Computed values

Compound  Symmetry  System  observed  Functional  Remark  Result
Ti<sub>4</sub>CuAuN<sub>2</sub>  P-6m2  -  -  DFT-r2SCAN  metallic, and in good metals electrons carry most of the heat  compressional wave velocity 5.95 km s⁻¹; transverse sound velocity 3.04 km s⁻¹; average elastic wave velocity v<sub>m</sub> 3.41 km s⁻¹; θ<sub>Debye</sub> 433 K; theoretical minimum κ<sub>L</sub> 1.2 W m⁻¹ K⁻¹
Sr<sub>2</sub>FeZrO<sub>6</sub>  Fm-3m  -  -  r2SCAN+U  -  400–700 nm absorption cross section per volume of a sphere in water in the small-particle limit 4.1 μm²/μm³; 700–1350 nm absorption cross section per volume of a sphere in water in the small-particle limit 25 μm²/μm³
SrPbCdO<sub>2</sub>Cl<sub>2</sub>  Cm  -  -  r2SCAN shifted to the HSE06 gap  -  long-wavelength index of refraction 1.97; high-frequency dielectric constant 3.87; n at 589 nm 2.02; zero-frequency electronic birefringence Δn(0) 0.039; double refraction for 589 nm light 0.041; reciprocal dispersive power 24
Mg4ZnSe5  I-4m2  -  -  SCAN+rVV10  -  V/N 25.2 Å^3/atom
NaBrO2·3H2O  No. 2  -  -  r2SCAN+rVV10  -  √⟨u²⟩ per Cartesian component for Na at 0 K 0.069 Å; √⟨u²⟩ per Cartesian component for H at 0 K 0.139 Å; √⟨u²⟩ per Cartesian component for Br at 0 K 0.060 Å; √⟨u²⟩ per Cartesian component for O at 0 K 0.078 Å
P-4m2 AlInAs2(100) [zincblende (110)] on Cm InGa3N4(010) [wurtzite (11-20)]  -  -  -  r2SCAN+rVV10  -  separation work 1.56 J/m2; closest atomic contact across the interface 1.82 Å; interfacial dipole 0.31 eV
trigonal CaZn<sub>2</sub>As<sub>2</sub>(0001) deposited on hexagonal SrCuAs(0001)  -  -  -  r2SCAN+rVV10 with HSE06 band edges  -  VBO (CaZn<sub>2</sub>As<sub>2</sub> relative to SrCuAs) -0.95 eV; CBO (CaZn<sub>2</sub>As<sub>2</sub> relative to SrCuAs) -0.27 eV
Nb<sub>2</sub>ReN<sub>3</sub>  P-62m  -  -  DFT-r2SCAN  the magnetic order is undecided  net magnetic moment μ 0.00 Bohr magnetons per atom
La2Cu2Zn15  R-3m  -  -  DFT-r2SCAN  -  average QTAIM charge of La 1.40 e; average QTAIM charge of Cu -0.22 e; average QTAIM charge of Zn -0.16 e
zinc-blende gallium antimonide  F-43m  missing gallium atom (VGa)  -  DFT-r2SCAN  -  (2−/3−) charge transition level above the VBM 0.32 eV
ordered Ba<sub>0.5</sub>Sr<sub>0.5</sub>Al<sub>2</sub>  F-43m  -  -  DFT-r2SCAN  -  interband imaginary permittivity ε″ at 3 eV 11; interband imaginary permittivity ε″ at 5 eV 4.9
SrNiF6  R-3m  O on F's site  -  r2SCAN with HSE06 band edges  -  (1+/0) charge transition level above the VBM 1.11 eV; (1+/0) charge transition level below the CBM 2.82 eV
SmCuP<sub>2</sub>  I4/mmm  -  -  r2SCAN + SOC  The undoped crystal's own electrons and holes change the coefficient by 10 μV/K or more up to 10²¹ per cm³ at 300 K, up to 10²¹ at 600 K and up to 10²¹ at 900 K, and the second set's often at heavier doping and lower temperature too. Those values, of which some even have their sign reversed, hang on the overlap, and on giving electrons and holes the same relaxation time. r2SCAN can close a real gap. In the DFT code and without spin-orbit coupling, HSE06 gives these bands no gap  intrinsic Seebeck coefficient at 300 K with DOS scattering -8 μV K⁻¹; intrinsic Seebeck coefficient at 600 K with DOS scattering -20 μV K⁻¹; intrinsic Seebeck coefficient at 900 K with DOS scattering -30 μV K⁻¹
mercurous nitrite  P2<sub>1</sub>/c  -  -  r2SCAN+rVV10  -  distance between the nearest nitrogen and oxygen atoms 1.23 Å; distance between the nearest mercury and oxygen atoms 2.27 Å
Fe<sub>2</sub>Li<sub>6</sub>CuAg  Cm  -  -  PET-OMat-S (machine-learned potential)  -  polycrystalline shear modulus in the Voigt-Reuss-Hill approximation 15.36 GPa; Hill Young's modulus E<sub>H</sub> 39.95 GPa; polycrystalline Poisson's ratio ν (Hill average) 0.300; longitudinal acoustic velocity (polycrystalline average) 3.821 km s⁻¹; speed of sound (shear waves, polycrystal) 2.042 km s⁻¹; Debye temperature (elastic) 277.6 K
CoNi  Pnma  -  -  DFT-r2SCAN  -  400–700 nm absorption cross section per volume of a sphere in water in the small-particle limit 11 μm²/μm³; 700–1350 nm absorption cross section per volume of a sphere in water in the small-particle limit 3.3 μm²/μm³
La2NSeF  C2/m  electrons  -  r2SCAN + SOC  -  thermopower S with 1e+18 carriers/cm³ at 600 K -661 μV K⁻¹; thermopower S with 1e+19 carriers/cm³ at 600 K -464 μV K⁻¹; thermopower S with 1e+20 carriers/cm³ at 600 K -270 μV K⁻¹; thermopower S with 1e+21 carriers/cm³ at 600 K -105 μV K⁻¹
zinc-blende cadmium telluride  -  gallium–sodium defect pair (GaCd–NaCd)  -  DFT-HSE06  -  M<sub>tot</sub> (q = 0) 0 Bohr magnetons
Mg<sub>2</sub>In<sub>8</sub>Bi  P4/mmm  -  -  DFT-r2SCAN  -  shear elastic modulus 7.5 GPa; modulus of elasticity 21.3 GPa; negative ratio of transverse to axial strain 0.42; density ρ 6.72 g cm⁻³; bulk modulus B 41.8 GPa; universal anisotropy index (5G_V/G<sub>R</sub> + K<sub>V</sub>/K<sub>R</sub> − 6) 0.36
Zr<sub>4</sub>CoAg  P4/mcc  -  -  DFT-r2SCAN  -  ρλ figure of merit along the worst transport axis 24.9 ×10⁻¹⁶ Ω m²
La<sub>2</sub>Mg<sub>4</sub>NiCu  Amm2  -  -  DFT-r2SCAN  -  incompressibility 51 GPa
La3NiRh  C2/m  -  -  DFT-r2SCAN  -  incompressibility 37 GPa
MoMnAlC  P-3m1  -  -  r2SCAN + SOC  -  Mo orbital magnetic moment (spin quantization axis along c) -0.001 Bohr magnetons; orbital magnetic moment of molybdenum with spins along the a axis 0.002 Bohr magnetons
Sc<sub>2</sub>CrInC  P4/mmm  -  -  DFT-r2SCAN  -  5p orbital population per In atom (occupied states) 2.7; mean energy of the filled indium 5p states measured from the Fermi level -1.96 eV; 2p orbital population per C atom (occupied states) 3.5; mean energy of the filled carbon 2p states measured from the Fermi level -2.85 eV
Ca2Au15Bi2  R-3m  -  -  DFT-r2SCAN  -  D(E<sub>F</sub>) with spin-orbit interaction 0.31 per eV per atom
Ba<sub>2</sub>Sr<sub>3</sub>CaMg<sub>2</sub>Si<sub>4</sub>O<sub>16</sub>  Pm  -  -  DFT-r2SCAN  -  E<sub>hull</sub> 7 meV/atom; E<sub>coh</sub> 6.08 eV/atom; density ρ 4.56 g cm⁻³
LiPaSeS<sub>2</sub>  P2<sub>1</sub>/m  -  -  DFT-HSE06  -  theoretical minimum direct band gap 1.34 eV; theoretical electronic band gap E<sub>g</sub> with SOC included 1.01 eV; theoretical E<sub>g</sub>^dir (with SOC) 1.16 eV
B8 beryllium selenide  -  -  BeSe (adamantine, F-43m): band gap 4.3 eV (300 K)  DFT-r2SCAN  -  theoretical bandgap energy 0.76 eV
NiMn<sub>2</sub>Te<sub>6</sub>  P-31m  -  -  r2SCAN+rVV10  -  formation energy from the elements -0.32 eV/atom
vacancy-ordered double perovskite Rb2SnBr6  Fm-3m  +1.5% biaxial strain in the (001) plane  -  PET-MAD-S 1.6 (machine-learned potential)  -  V/N 34.6 Å^3/atom
Sr<sub>4</sub>Sn<sub>2</sub>MoO<sub>10</sub>  P2<sub>1</sub>/c  (100) slab  -  DFT-r2SCAN  -  surface ionization energy 1.73 eV
Zr<sub>3</sub>PdPt<sub>2</sub>Zn<sub>3</sub>  P-62m  -  -  DFT-r2SCAN  -  ρλ figure of merit along the worst transport axis 20.4 ×10⁻¹⁶ Ω m²